MgCuPd2 (P4/mmm)
functional: r2SCAN
remark: without LO-TO splitting
top zone-centre optical mode: 288 1/cm